1. monoclinic CrZr2Hf3N6 in P2/m: PET-OMat-S (machine-learned potential) unit cell volume (Z = 1) 136.6 Å³
2. Zn2SeS in P3m1: r²SCAN+rVV10 unit cell volume 83.52 Å³, number of atoms in the cell 4
3. Au2WTe4 in I-42m: r²SCAN+rVV10 unit cell volume 421.7 Å³, number of atoms in the cell 14, volume per atom 30.12 Å³
4. monoclinic Mo2WS3Te3 in Cm: rVV10 unit cell volume 398.9 Å³, number of formula units Z 2
5. C14 Al2Zr in P6_3/mmc: BEEF-vdW unit cell volume (Z = 4) 212.3 Å³
6. orthorhombic Ag2GeTeS2 in Cmc2_1: r²SCAN unit cell volume 606.0 Å³, number of atoms in the cell 24, volume per atom 25.25 Å³
7. tetragonal Al2CuCo in I4/mmm: WC unit cell volume (Z = 4) 194.2 Å³, volume per atom 12.13 Å³
8. tetragonal Li2RbOCl in P4/mmm: GGA-PBEsol unit cell volume (5 atoms) 96.98 Å³
9. monoclinic InDy6S4 in C2/m: r²SCAN unit cell volume 525.6 Å³, number of formula units Z 2, volume per atom 23.89 Å³
10. messelite Ca2Fe(PO4)2·2H2O: r²SCAN+U unit cell volume (19 atoms) 189.4 Å³
11. Sb3AsO6 in P-1: r²SCAN+rVV10 unit cell volume 333.0 Å³, number of atoms in the cell 20, volume per atom 16.65 Å³
12. orthorhombic CdZn2W3Ge6 in Fmmm: HSE12 unit cell volume (48 atoms) 762.6 Å³
13. hexagonal K3Ta3O12B2 in P-62m: r²SCANh unit cell volume 260.2 Å³, number of formula units Z 1
14. monoclinic Bi3Sn2Cd2Sb in C2: PET-MAD-S 1.6 (machine-learned potential) unit cell volume 597.2 Å³, number of formula units Z 2
15. AgGa in Pmma: r²SCAN unit cell volume (Z = 2) 68.48 Å³, volume per atom 17.12 Å³
16. MnRhIr in P4/mmm: r²SCAN unit cell volume 82.56 Å³, number of formula units Z 2
17. Fe3GaN in Pm-3m: PET-OMat-S (machine-learned potential) unit cell volume (5 atoms) 51.34 Å³, volume per atom 10.27 Å³
18. orthorhombic InAsSe3 in Cmc2_1: rev-vdW-DF2 unit cell volume (20 atoms) 497.6 Å³
19. trigonal Ga3AlN2As2 in P3m1: r²SCAN-L unit cell volume 134.8 Å³, number of atoms in the cell 8
20. cubic Laves phase Mn2Zr: GGA-PBEsol unit cell volume (24 atoms) 332.2 Å³, volume per atom 13.84 Å³
21. monoclinic AgCO2N6 in P2/c: r²SCAN unit cell volume 486.8 Å³, number of atoms in the cell 40
22. CaAgAs in P63mc: SCAN+rVV10 unit cell volume (Z = 2) 131.1 Å³, volume per atom 21.85 Å³
23. tetragonal Ru2CoHf3 in P4/mmm: r²SCAN unit cell volume (Z = 1) 99.48 Å³
24. monoclinic Nb2ZrHf2S10 in Cm: PBE+D3(BJ) unit cell volume (30 atoms) 605.6 Å³